Computed values

crystal & space group & method & result \\
\hline
LiNbO3 & C2/m & DFT-PBEsol & unit cell volume (20 atoms) 239.4 Å³; volume per atom 11.97 Å³ \\
KNa2Se4V & I-42m & DFT-PBEsol & unit cell volume 458.2 Å³; number of formula units Z 2; volume per atom 28.64 Å³ \\
ordered Sn0.5Ge0.5 & C2/m & DFT-PBEsol & cell volume (16 atoms) 362.1 Å³ \\
SSeW & P-6m2 & SevenNet-0+D3(BJ) (machine-learned potential) & unit cell volume 112.7 Å³; number of formula units Z 2 \\
InLuYZn & I4/mmm & SOGGA & unit cell volume (16 atoms) 362.3 Å³; volume per atom 22.64 Å³ \\
CoCN2 (cobalt carbodiimide) & P63/mmc & r²SCAN+rVV10 & conventional cell volume 69.94 Å³; number of formula units Z 2; volume per atom 8.742 Å³ \\
CNbSiW & R3m & MACE-MPA-0 (machine-learned potential) & volume of the unit cell (hexagonal axes) 160.8 Å³; number of atoms in the cell 12 \\
Ag5Au2Na & Cmmm & DFT-r2SCAN & volume of the unit cell (16 atoms) 282.9 Å³ \\